In$_{2}$SbSe (No. 123); r²SCAN+rVV10; energy above the ground-state hull: 65 meV/atom; cohesive energy (E$_{coh}$): 3.06 eV per atom; density of states at the Fermi level: 0.29 per eV per atom; γ$_{band}$: 2.76 mJ/(mol K²); calculated density: 6.85 g/cm3; formation energy E$_{f}$ calculated with spin–orbit coupling (SOC): -0.362 eV per atom
Ca$_{2}$Ir$_{2}$Zn intermetallic (No. 71); DFT (r2SCAN); energy above the ground-state hull: 25 meV/atom; cohesive energy (E$_{coh}$): 4.47 eV per atom; density of states at the Fermi level: 0.44 per eV per atom; γ$_{band}$: 5.15 mJ/(mol K²); calculated density: 8.62 g/cm3; formation energy E$_{f}$ calculated with spin–orbit coupling (SOC): -0.488 eV per atom
FeTa2Se5 (Cmcm); r²SCAN+rVV10; energy above the ground-state hull: 19 meV/atom; cohesive energy (E$_{coh}$): 5.17 eV per atom; density of states at the Fermi level: 0.09 per eV per atom; γ$_{band}$: 1.60 mJ/(mol K²); calculated density: 7.59 g/cm3; formation energy E$_{f}$ calculated with spin–orbit coupling (SOC): -0.778 eV per atom
La$_{2}$GaSiBr$_{2}$ (No. 156); r²SCAN+rVV10; energy above the ground-state hull: 5 meV/atom; cohesive energy (E$_{coh}$): 4.71 eV per atom; density of states at the Fermi level: 0.22 per eV per atom; γ$_{band}$: 3.12 mJ/(mol K²); calculated density: 5.28 g/cm3
hafnium zirconium nitride (HfZrN$_{2}$) (No. 166); DFT (r2SCAN); energy above the ground-state hull: 50 meV/atom; cohesive energy (E$_{coh}$): 7.33 eV per atom; density of states at the Fermi level: 0.31 per eV per atom; γ$_{band}$: 2.92 mJ/(mol K²); calculated density: 10.44 g/cm3; formation energy E$_{f}$ calculated with spin–orbit coupling (SOC): -1.917 eV per atom
Pd$_{2}$Pt$_{2}$SeS$_{3}$ (No. 115); DFT (r2SCAN); energy above the ground-state hull: 20 meV/atom; cohesive energy (E$_{coh}$): 4.34 eV per atom; density of states at the Fermi level: 0.07 per eV per atom; γ$_{band}$: 1.28 mJ/(mol K²); calculated density: 8.31 g/cm3; formation energy E$_{f}$ calculated with spin–orbit coupling (SOC): -0.454 eV per atom
Ca$_{2}$Fe$_{3}$Al$_{9}$ intermetallic (No. 15); DFT (r2SCAN); energy above the ground-state hull: 97 meV/atom; cohesive energy (E$_{coh}$): 3.82 eV per atom; density of states at the Fermi level: 0.48 per eV per atom; γ$_{band}$: 15.8 mJ/(mol K²); calculated density: 3.47 g/cm3
Mn2Ni3Ir3 (Pmmm); DFT (r2SCAN); energy above the ground-state hull: 65 meV/atom; cohesive energy (E$_{coh}$): 5.40 eV per atom; density of states at the Fermi level: 0.86 per eV per atom; γ$_{band}$: 16.24 mJ/(mol K²); calculated density: 14.26 g/cm3; formation energy E$_{f}$ calculated with spin–orbit coupling (SOC): -0.184 eV per atom